Within hybrid DFT (HSE06), Ba5Eu8Zn4O21 (I4/m) is found to have a calculated lowest direct bandgap of 3.06 eV.
Within DFT (r2SCAN), Li8GeO6 (P63cm) (at 300 K) is found to have a cubic anharmonic force as a percentage of the harmonic force at classical thermal displacements of 21, a four-phonon scattering as a percentage of all scattering of heat-carrying phonons of 4 and a percent of lattice heat conduction due to interband phonon tunneling of 11.
Within DFT (r2SCAN), ZrPdIn5 (P4/mmm) is found to have a ρλ along the worst axis of 27.5 ×10⁻¹⁶ Ω m².
Within r²SCAN + spin-orbit coupling, p-type conduction in orthorhombic Ru₂Ge₃ (remark: The undoped crystal's own electrons and holes change the coefficient by 10 μV/K or more up to 10¹⁸ per cm³ at 600 K and up to 10¹⁹ at 900 K, and the second set's often at heavier doping and lower temperature too. Those values hang on the gap, and on giving electrons and holes the same relaxation time. In the DFT code and without spin-orbit coupling, HSE06 gives these bands a gap of 0.87 eV) is found to have a Seebeck coefficient at 600 K and a carrier concentration of 1e+18 cm⁻³ of 395 μV/K, a Seebeck coefficient at 600 K and a carrier concentration of 1e+19 cm⁻³ of 237 μV/K, a Seebeck coefficient at 600 K and a carrier concentration of 1e+20 cm⁻³ of 87 μV/K and a Seebeck coefficient at 600 K and a carrier concentration of 1e+21 cm⁻³ of 44 μV/K.